Simulation summary

When CsGeSe$_{5}$Ta (space group P-1) is calculated with r2SCAN+rVV10, the enthalpy of formation is -0.86 eV/atom.

When a film of tetragonal TiH$_{2}$(101) on tetragonal Bi$_{2}$OS$_{2}$(001) is calculated with r2SCAN+rVV10, the smallest cross-interface atomic separation is 2.33 angstrom and the dipole-induced potential shift at the interface is -0.393 eV.

We ran r2SCAN+rVV10 on AcPmS$_{3}$ (space group Pnma) (remark: 4f levels left out) and found that its hull distance is 0.0 meV/atom, its density is 6.13 g/cc and its ΔH$_{f}$ (incl. SOC) is -2.481 eV/atom.

When interstitial Ho in HoAsO4 (space group I41/amd) is calculated with r2SCAN with HSE06 band edges (remark: 4f levels left out), the transition level ε(3+/1+) measured from the VBM is 2.94 eV, the transition level ε(3+/1+) measured down from the CBM is 3.13 eV, the transition level ε(1+/1-) measured from the VBM is 4.37 eV and the transition level ε(1+/1-) measured down from the CBM is 1.71 eV.

We ran r2SCAN on PdPtTi (space group Pnma) and found that its CIE 1976 lightness is 78, its a* value is 1, its b* (CIELAB color) is 2 and its CIELAB chroma is 2.

We ran r2SCAN on SrZnGe (space group P63/mmc) and found that its Sr 4d partial density of states at the Fermi level per eV per Sr atom is 0.24, its Zn 3d partial density of states at the Fermi level per eV per Zn atom is 0.003, its Ge 4s partial density of states at the Fermi level per eV per Ge atom is 0.001 and its Ge 4p partial density of states at the Fermi level per eV per Ge atom is 0.086.

We ran r2SCAN on Ni2FeS3 (space group P-62m) and found that its largest site-resolved magnetic moment is 3.19 μB and its saturation magnetization is 0.00 T.

When Br$_{3}$Cs$_{3}$IRb (space group Amm2) is calculated with r2SCAN, the V/N is 49.5 Å³ per atom.

We ran r2SCAN on CoFeIr$_{2}$Mg$_{2}$Ta$_{2}$ (space group P-4m2) and found that its Drude plasma frequency is 3.42 eV, its rms Fermi velocity ⟨v_F²⟩^(1/2) is 4.20 ×10⁵ m/s, its bulk resistivity × electron mean free path is 18.8 ×10⁻¹⁶ Ω m², its minimum plasma frequency is 3.16 eV, its maximum Drude plasma frequency is 3.55 eV and its best-axis ρλ is 18.2 ×10⁻¹⁶ Ω m².

When Sr2CuO2Cl (space group R-3m) is calculated with r2SCAN, the Sr root mean square displacement (1D RMSD) at 0 K is 0.044 angstrom, the Cu root mean square displacement (1D RMSD) at 0 K is 0.049 angstrom, the O root mean square displacement (1D RMSD) at 0 K is 0.060 angstrom and the Cl root mean square displacement (1D RMSD) at 0 K is 0.060 angstrom.

We ran r2SCAN on BaF$_{4}$Pb (space group P4/mmm) (remark: without LO-TO splitting) and found that its maximum zone-center phonon frequency (no LO-TO splitting) is 326 cm-1.

When B$_{2}$CsH$_{8}$Rb (space group P-3m1) is calculated with HSE06, the calculated bandgap energy is 7.47 eV.

When Nb5N4 (space group Cm) is calculated with r2SCAN, the V/N is 12.3 Å³ per atom.

We ran r2SCAN+U on GeMoO$_{6}$Ti (space group P-31c) and found that its energy separation to the next valence band of the same spin is 0.00 eV.

When Bi$_{2}$GeTe$_{3}$Y$_{6}$ (space group C2/m) is calculated with r2SCAN+rVV10, the total DOS at the Fermi energy calculated with SOC is 0.34 per eV per atom.

We ran HSE06 on the point defect $\mathrm{Cl_{i}}$ in amorphous Ge$_{33.33}$O$_{66.67}$ (at.%) (remark: this method missed its lab check; a learned potential made the glass) and found that its σ of the vertical level E − E$_{V}$ over sites, q = 0 → -1 is 0.19 eV.

We ran r2SCAN on C$_{2}$CsO$_{2}$(111) surface (space group C2/m) (top layer O, then C) and found that its energy of filled surface states above the top of the valence band is 0.10 eV and its direction-averaged surface stress (tensile positive) is 0.0 N/m.

When Nb3GaC2 (space group P63/mmc) is calculated with linear response in r2SCAN, the electron-phonon coupling constant λ is 0.532.

We ran a fit to the RPA's screening (on r2SCAN's bands) on C$_{6}$H$_{4}$B$_{2}$N$_{2}$SeCl$_{6}$ (space group C2/c) and found that its screening parameter is 1.25 Å⁻¹.

When N$_{2}$SSiTi$_{4}$ (space group P-6m2) is calculated with r2SCAN, the real part of the dielectric function at 633 nm is -5.0 and the imaginary relative permittivity (2nk) at 633 nm is 22.

We ran HSE06 on PbZn2S3 (space group P3m1) and found that its V/N is 24.2 Å³ per atom.

We ran r2SCAN on BaNi2Al (space group Pmmn) and found that its Ba 5d partial density of states at the Fermi level per eV per Ba atom is 0.29, its Ni 3d partial density of states at the Fermi level per eV per Ni atom is 0.37 and its Al 3p partial density of states at the Fermi level per eV per Al atom is 0.46.

We ran r2SCAN+rVV10 on LaSb$_{2}$Sc (space group R-3m) and found that its ε$_{2}$^inter(0.5 eV) is 2.3, its ε$_{2}$^inter(0.75 eV) is 6.8, its ε$_{2}$^inter(1 eV) is 16, its ε$_{2}$^inter(1.25 eV) is 15, its ε$_{2}$^inter(1.5 eV) is 14 and its ε$_{2}$^inter(2 eV) is 13.

When AlCoCuTi (space group F-43m) is calculated with HSE06, the calculated bandgap energy is 0.00 eV.